Task: estimate the HSE06 with spin–orbit coupling result for electrons in RbSn2(PO4)3 (R-3).
Answer: maximum power factor divided by relaxation time at 300 K 2.9 ×10¹⁰ W/(m K² s), maximum power factor divided by relaxation time at 600 K 8.1 ×10¹⁰ W/(m K² s) and maximum power factor divided by relaxation time at 900 K 14 ×10¹⁰ W/(m K² s)

Task: estimate the r2SCAN+U result for Ba2Cu3CmO6 (P4/mmm, #123).
Answer: number of electrons in occupied 5p states per Ba atom 5.9, Ba 5p-band center vs. VBM (occupied states) -11.64 eV, number of electrons in occupied 3d states per Cu atom 9.4, Cu 3d-band center vs. VBM (occupied states) -3.69 eV, Cm 6d orbital occupancy per atom 1.2 and ε_6d − E_VBM (Cm, occupied states) -3.85 eV

Q: What does r2SCAN+rVV10 give for the rubidium promethium plutonium telluride Rb2PmPuTe4 (P2/m, #10)?
A: The M_tot (excl. 4f) is 0.00 μB per formula unit.

Q: What does HSE06 give for NaN3 (R-3m)?
A: The calculated E_g^dir is 5.81 eV and the calculated band gap in the presence of spin-orbit coupling is 5.34 eV.

Q: What does r²SCAN give for a neutral V_Pt center (site 4 of 7) in Fe-Pt compound Fe3Pt13 (Amm2, #38) (32-atom host supercell, Fe-rich regime) (remark: doubtful: it includes the strain energy of another functional's geometry)?
A: The ΔE_f is 0.6 eV.

Task: estimate the r2SCAN+rVV10 result for SiTeSe (C2/m, #12).
Answer: unscreened free-carrier plasma energy ħω_p 3.79 eV, lowest principal unscreened plasma frequency 0.41 eV, lowest plasmon energy 2.47 eV, above-plasmon transparency window width 0.00 eV and opaque-surface solar absorptance α_sol 61 %

Q: What does r²SCAN give for Ba4P2FBr (P2/m, #10) (remark: doubtful)?
A: The hole effective mass m_h* harmonically averaged over directions is 2.208 m_0.

Q: What does HSE06 with spin–orbit coupling give for holes in β-SnSe (Cmcm)?
A: The maximum power factor divided by relaxation time at 300 K with a Seebeck coefficient magnitude of at least 100 μV/K is 7.1 ×10¹⁰ W/(m K² s).

Task: estimate the r2SCAN+U result for the sodium yttrium plutonium chloride NaYPuCl6 (P-31c, #163).
Answer: zz component of the Cl electric-field-gradient tensor in its principal axis system 4.72 ×10²¹ V/m², (V_xx − V_yy)/V_zz at the Cl site 0.79, size of the Cl NMR quadrupolar coupling C_Q 9.33 MHz and position of the highest-frequency peak in the chlorine NQR spectrum 5.12 MHz

Q: What does r2SCAN with HSE06 band edges give for Sb vacancy in Nb2Ir2GaSb (I-42d) (in the growth that favours it most)?
A: The formation energy ΔE_f with the Fermi level at the center of the bandgap is 3.80 eV.

Task: estimate the HSE06 result for X1-thulium oxyorthosilicate (remark: 4f levels left out).
Answer: calculated energy gap 6.5 eV

Q: What does PBEsol give for the Cd-Au-In-Sn compound Cd4Au4InSn3 (P-43m, #215)?
A: The D(E) averaged from about 0.4 eV below to about 0.4 eV above E_F is 0.339 states/eV per atom.

Q: What does r2SCAN+rVV10 give for C16H12FNO5S (P-1, #2)?
A: The shortest C–H bond length is 1.08 Å, the shortest C–N bond length is 1.16 Å, the shortest C–O bond length is 1.21 Å, the shortest C–F bond length is 1.34 Å, the smallest carbon–carbon separation d_min is 1.38 Å and the shortest O–S bond length is 1.43 Å.

Q: What does HSE06 give for CsCuIrS3 (P21/m)?
A: The calculated band gap in the presence of spin-orbit coupling is 0.00 eV.

Q: What does LAK give for ordered In0.8Al0.2As (I-4m2, #119)?
A: The electron effective mass is 0.06 m_0.

Q: What does r²SCAN give for the Co-Rh compound Co3Rh (Pmm2, #25)?
A: The avg. Im ε_inter for λ from 800 to 2500 nm is 48.

Task: estimate the r2SCAN+rVV10 result for Sc5Sb4Te (Immm, #71).
Answer: calculated band gap in the presence of spin-orbit coupling 0.00 eV

Task: estimate the HSE06 with spin–orbit coupling result for electrons in BaAgAlF6 (P312).
Answer: Seebeck coefficient (1e+18 cm⁻³ doping, 900 K) -573 μV K⁻¹, Seebeck coefficient (1e+19 cm⁻³ doping, 900 K) -376 μV K⁻¹ and Seebeck coefficient (1e+20 cm⁻³ doping, 900 K) -188 μV K⁻¹

Q: What does r2SCAN+rVV10 give for C22H46N6S2 (P-1)?
A: The C24 is 1.3 GPa, the C25 is 2.9 GPa, the C26 is 0.9 GPa, the C34 is 3.9 GPa, the C35 is -0.1 GPa and the C36 is 0.5 GPa.

Task: estimate the r2SCAN+U shifted to the HSE06 gap result for GdFePoO6 (P-31c, #163).
Answer: calculated blueshift of the absorption onset from the bandgap 0.61 eV, direct absorption onset at α = 10 μm⁻¹ 3.61 eV, coefficient of direct absorption for 589 nm light 0.00 per μm and ideal solar cell efficiency η (thickness L = 0.5 μm, direct absorption) 2.8 %

Q: What does PBE0 give for N on O's site in hexagonal La2O3 (P-3m1) (remark: the host may rearrange around N_O(+5); N_O(+5) may not be converged)?
A: The metastable ε(6+/5+) − E_v is 0.66 eV.

Task: estimate the r²SCAN result for the Ba-Au-In compound BaAu2In2 (I4/mmm, #139).
Answer: spectral width of the hyperbolic regime 0.00 eV and avg. Im ε_inter for λ from 800 to 2500 nm 25

Task: estimate the the study of adsorption in the RPA (on RPBE's orbitals and structures) result for the (0001) surface of Hf2TaB6 (P6/mmm) (sites: 2).
Answer: E_top − E_other for CO (RPA, most favorable other site) 0.67 eV

Q: What does r2SCAN+U+rVV10 give for the (011) surface of C8H16Mn3N6O16 (P-1) (ending in H over H, OH, OH, OH, ONH, CO and C3H)?
A: The outward displacement of the outermost H atoms relative to the slab centre is 0.15 Å.